First-principles data

Se<sub>4</sub>Sn<sub>2</sub>TaTe<sub>2</sub> in P3m1 | PET-OMAD-S (machine-learned potential) (remark: doubtful: it includes the strain energy of another functional's geometry) | ΔE<sub>f</sub> -0.3 eV per atom
Cr<sub>3</sub>Mn<sub>2</sub>V in Cm | r2SCAN | closest V–Cr contact distance 2.58 angstrom | closest V–Mn contact distance 2.58 angstrom | minimum Cr–Cr interatomic distance 2.59 angstrom
BiBr<sub>6</sub>CsMg in P312 | r2SCAN+rVV10 shifted to the HSE06 gap | static refractive index n(0) 1.88 | electronic contribution to the dielectric constant 3.55 | real refractive index (589 nm) 1.95 | long-wavelength refractive-index anisotropy 0.040 | 589 nm birefringence 0.050 | Abbe number 17
β-GeSe<sub>2</sub> | an optimally tuned hybrid with spin-orbit coupling | calculated energy band gap 3.0 eV; vs experimental value: band gap = 2.5 eV (crystalline)
alpha-Al<sub>2</sub>O<sub>3</sub> in R-3c, (N<sub>O</sub> + C<sub>Al</sub>) complex | HSE06 (remark: C_Al–N_O(-4) has rearranged away from the named sites; C_Al–N_O(-4) may not be converged; the host may rearrange around C_Al–N_O(-4); the host may rearrange around C_Al(-3)) | E<sub>b</sub> for C<sub>Al</sub> (q = -3) + N<sub>O</sub> (q = -1) -> (C<sub>Al</sub>–N<sub>O</sub>) (q = -4) (positive means attraction) -0.43 eV
cubic CuI(110)/cubic CdSe(110) heterostructure, fit 2 | r2SCAN+rVV10 (remark: this method missed its lab check) | hole barrier from the film into the substrate 1.16 eV | electron barrier from the substrate into the film 1.77 eV
Nd<sub>2</sub>S<sub>2</sub>Te in P-3m1, at 300 kelvin | r2SCAN+rVV10 | κ<sub>lat</sub> 4.0 W/mK | lattice thermal conductivity κ<sub>l</sub> in the absence of isotopic disorder 4.1 W/mK | phonon thermal conductivity κ<sub>ph</sub> in grains of size 100 nm 2.8 W/mK | thermal diffusivity due to phonons 3.0 mm²/s | ρc_v 1.36 MJ/(m³ K) | heat-capacity-weighted relative anharmonic linewidth (% of phonon frequency) 1.4
GeHgK<sub>2</sub>Te<sub>4</sub> in I-42m | r2SCAN+rVV10 | net spin moment 0.0 μB per atom
(10-10)-oriented Cu<sub>3</sub>Ga<sub>2</sub>Pd<sub>4</sub> surface in P-3m1, 10.9 Å thick film | r2SCAN | density of electronic states g(E) within roughly 0.2 eV on either side of the Fermi level 0.306 states/eV per atom
Au<sub>4</sub>CaSnZn<sub>2</sub> in R-3m | r2SCAN | Im ε<sub>inter</sub> at ħω = 3 eV 6.9 | Im ε<sub>inter</sub> at ħω = 5 eV 3.2
Br<sub>12</sub>MgSn<sub>5</sub> in C2/m | r2SCAN+rVV10 | Bader partial charge averaged over Mg sites 1.72 e | Bader partial charge averaged over Sn sites 1.18 e | Bader partial charge averaged over Br sites -0.63 e
Y2MoO6 in P42/mnm | r2SCAN | m*<sub>DOS</sub> (electrons) 2.7 m_0 | electron effective density of states (Nc) at room temperature 1.1e+20 cm⁻³ | energy distance from the lowest conduction band to the next 0.09 eV | valence-band hole effective mass 2.4 m_0 | density of states effective mass of holes 2.4 m_0 | effective valence band density of states (300 K) 9.5e+19 cm⁻³
Ga<sub>4</sub>GeSb<sub>2</sub>Te in I-42m | HSE06 | smallest vertical energy difference, up to 5 eV, between the electron band and the next band near the conduction band edge in HSE06 0.44 eV
Na2CoGeO4 in Pc | r2SCAN+U | calculated energy band gap 2.3 eV
RbSbSnTe<sub>3</sub> in P2<sub>1</sub>/m | r2SCAN+rVV10 shifted to the HSE06 gap | calculated onset energy in excess of the band gap E<sub>g</sub> 0.10 eV | direct absorption onset at α = 10 μm⁻¹ 1.42 eV | direct-transition absorption coefficient α(589 nm) 25 per μm | ideal PCE at 0.5 μm absorber thickness (direct transitions only) 28.9 %
CoIn<sub>2</sub>Sc<sub>5</sub> in Pbam | r2SCAN | Drude plasma frequency 1.47 eV | r.m.s. Fermi speed 1.68 ×10⁵ m/s | ρ<sub>0λ</sub> product 42.1 ×10⁻¹⁶ Ω m² | minimum plasma energy ħω_p 1.43 eV | largest principal plasma frequency 1.54 eV | ρ<sub>0λ</sub> along the best axis 39.9 ×10⁻¹⁶ Ω m²
HfO<sub>7</sub>Si<sub>2</sub>V in C2 | r2SCAN+U | elastic stiffness constant C<sub>44</sub> 106 GPa | elastic stiffness constant C<sub>55</sub> 99.4 GPa | elastic stiffness constant C<sub>66</sub> 70.8 GPa | elastic stiffness constant C<sub>15</sub> -13.5 GPa | elastic stiffness constant C<sub>25</sub> 37.2 GPa | elastic stiffness constant C<sub>35</sub> 17.2 GPa
Ba<sub>3</sub>Ga<sub>2</sub>Sb<sub>4</sub> in C2/m, holes | HSE06 + spin-orbit coupling | thermopower at 900 K for a doping level of 1e+21 cm⁻³ 42 uV/K
In<sub>3</sub>Sc<sub>5</sub> in P6<sub>3</sub>/mcm | r2SCAN | Bader partial charge averaged over Sc sites 1.30 e | Bader partial charge averaged over In sites -2.17 e
In<sub>8</sub>Mg in I4/mmm | r2SCAN | elastic stiffness constant C<sub>11</sub> 52.6 GPa | elastic stiffness constant C<sub>12</sub> 40.3 GPa | elastic stiffness constant C<sub>13</sub> 39.7 GPa | elastic stiffness constant C<sub>33</sub> 51.5 GPa | elastic stiffness constant C<sub>44</sub> 6.7 GPa | elastic stiffness constant C<sub>66</sub> 4.1 GPa
PRbSSe<sub>2</sub> in Immm, at 300 kelvin | r2SCAN+rVV10 | lattice contribution to the thermal conductivity parallel to a 0.63 W/mK | κ<sub>ph</sub> ∥ b 0.30 W/mK | κ<sub>L</sub> along c 0.44 W/mK
BiCa<sub>2</sub>O<sub>4</sub> in Pbam | r2SCAN | absorption cross section per unit volume of a small sphere in water from 400 to 700 nm 4.1 μm²/μm³ | absorption cross section per unit volume of a small sphere in water from 700 to 1350 nm 1.4 μm²/μm³
Hg<sub>2</sub>MgTe<sub>3</sub> in Cmc2<sub>1</sub>, mobile electrons | HSE06 + spin-orbit coupling | peak relaxation-time-normalized power factor at room temperature 1.1 ×10¹⁰ W/(m K² s) | peak relaxation-time-normalized power factor at 600 K 3.0 ×10¹⁰ W/(m K² s) | peak relaxation-time-normalized power factor at 900 K 5.4 ×10¹⁰ W/(m K² s)
ordered InAs<sub>0.75</sub>P<sub>0.25</sub> in Pmm2, Mg<sub>In</sub>, crystallographic site 1b, atomic coordinates (0, 0.5, 0.02) | DD-RSH-CAM | (-1/0) thermodynamic transition level above the valence band edge 0.02 eV | (-1/0) thermodynamic transition level below the conduction band edge 0.68 eV